Simulation summary

* Fm-3m CoSi2(111) on R-3m Ba3P2O8(0001): r2SCAN+rVV10 minimum interfacial distance 3.34 Å, interfacial dipole 0.98 eV